First-principles data

Crystal & Method & Unit cell volume (Z = 2) [Å³] \\
\hline
NiAs-type PtSn & BLYP & 89.08 \\